Calculated properties

- F6 Yb1 Zr1 in Fm-3m: r²SCAN conventional cell volume (Z = 4) 635.2 Å³